formula; symmetry; method; result
AuAgSr; Pnma; r²SCAN; "mean Bader charge (Sr) 1.41 e; mean Bader charge (Ag) -0.39 e; mean Bader charge (Au) -1.02 e"
Ga2CoTi; Cmcm; r²SCAN; "mean Bader charge (Ti) 1.38 e; mean Bader charge (Co) -0.88 e; mean Bader charge (Ga) -0.25 e"
Sn4IrRh3; Pm; r²SCAN; "mean Bader charge (Rh) -0.67 e; mean Bader charge (Ir) -0.99 e; mean Bader charge (Sn) 0.75 e"
Cs2Co3N24; P2_1/c; r²SCAN; "mean Bader charge (Cs) 0.91 e; mean Bader charge (Co) 1.34 e; mean Bader charge (N) -0.24 e"
C13H18ClNO; P-1; r2SCAN+rVV10; "mean Bader charge (C) 0.13 e; mean Bader charge (H) 0.03 e; mean Bader charge (O) -1.23 e; mean Bader charge (N) -1.02 e; mean Bader charge (Cl) 0.04 e"
LaPt3Si; I4mm; r²SCAN; "mean Bader charge (La) 1.70 e; mean Bader charge (Pt) -1.05 e; mean Bader charge (Si) 1.46 e"
Sn2PdCa; Cmcm; r²SCAN; "mean Bader charge (Ca) 1.38 e; mean Bader charge (Pd) -1.00 e; mean Bader charge (Sn) -0.19 e"
CdPa2O6; Immm; r²SCAN; "mean Bader charge (Cd) 1.42 e; mean Bader charge (Pa) 2.99 e; mean Bader charge (O) -1.23 e"
NiTe6O13; R-3; r2SCAN+U; "mean Bader charge (Ni) 1.42 e; mean Bader charge (Te) 2.43 e; mean Bader charge (O) -1.23 e"
PdBr3F; C2/m; r²SCAN; "mean Bader charge (Pd) 0.84 e; mean Bader charge (Br) -0.07 e; mean Bader charge (F) -0.61 e"
full-Heusler HfFe2Si; -; r²SCAN; "mean Bader charge (Fe) -0.55 e; mean Bader charge (Hf) 1.42 e; mean Bader charge (Si) -0.32 e"
BiPd4Mg2Sb; R-3m; r²SCAN; "mean Bader charge (Mg) 1.61 e; mean Bader charge (Pd) -0.85 e; mean Bader charge (Bi) 0.05 e; mean Bader charge (Sb) 0.12 e"
Rh3Tl2LiF12; R-3m; r²SCAN; "mean Bader charge (Li) 0.92 e; mean Bader charge (Tl) 0.91 e; mean Bader charge (Rh) 1.68 e; mean Bader charge (F) -0.65 e"
Ti5Ba2O9; Pmm2; r2SCAN+U; "mean Bader charge (Ba) 1.58 e; mean Bader charge (Ti) 1.77 e; mean Bader charge (O) -1.34 e"
AgSO4; P-1; r²SCAN; "mean Bader charge (Ag) 1.15 e; mean Bader charge (S) 4.05 e; mean Bader charge (O) -1.30 e"
Sn3MnNa3Se8; R-3m; r2SCAN+rVV10; "mean Bader charge (Na) 0.85 e; mean Bader charge (Mn) 1.18 e; mean Bader charge (Sn) 1.30 e; mean Bader charge (Se) -0.95 e"